DFT results

| formula | space group | system | theory | calculated band gap E_g [eV] |
|---|---|---|---|---|
| La3 N1 Se1 Te1(010) | P2_1/m, No. 11 | 6.3 Å thin film | HSE06 hybrid DFT | 0.00 |
| S4 Se2 Sn2 Zr1 | C2/m, No. 12 | - | HSE06+D3(BJ) | 1.02 |
| Bi2 Br1 La1 O4 | P4/mmm, No. 123 | under uniaxial strain of +0.8% in the [100] direction | HSE06 hybrid DFT | 2.03 |
| S7 Sb2 | P-1, No. 2 | (001) biaxial strain, ε = -3% | HSE06+D3(BJ) | 1.83 |